Calculations on Pb<sub>2</sub>(BO<sub>3</sub>)I (P321) with r2SCAN yield a volume of the conventional unit cell (7 atoms) of 159.7 Å³ and a volume per atom of 22.81 Å³.
With PBE+U, we obtain for DyEu<sub>2</sub>In<sub>3</sub>Pb<sub>2</sub> (Cmcm) a volume of the conventional unit cell (32 atoms) of 953.0 Å³.
With r2SCAN, we obtain for In<sub>3</sub>GaAl<sub>3</sub>N<sub>7</sub> (R3m) a volume of the conventional unit cell (hexagonal axes) of 534.3 Å³, a number of formula units Z of 3 and a volume per atom of 12.72 Å³.
Calculations on GaTiSbO<sub>6</sub> (Fdd2) with r2SCAN+rVV10 yield a volume of the conventional unit cell of 1526 Å³ and a number of atoms in the cell of 144.
With LDA, we obtain for BaCa<sub>2</sub>S<sub>3</sub> (P-3m1) a volume of the conventional unit cell (6 atoms) of 147.5 Å³.
Calculations on C<sub>6</sub>H<sub>14</sub>N<sub>4</sub>O<sub>4</sub>Te<sub>2</sub> (P-1) with rVV10 yield a volume of the conventional unit cell (Z = 1) of 349.3 Å³ and a volume per atom of 11.64 Å³.
Calculations on rock-salt CaSe (Fm-3m) with PET-MAD-S 1.6 (machine-learned potential) yield a volume of the conventional unit cell (8 atoms) of 210.0 Å³ and a volume per atom of 26.24 Å³.
Calculations on DyHBr2 (R3m) with r2SCAN+rVV10 yield a volume of the conventional unit cell (hexagonal axes, 12 atoms) of 262.6 Å³ and a volume per atom of 21.88 Å³.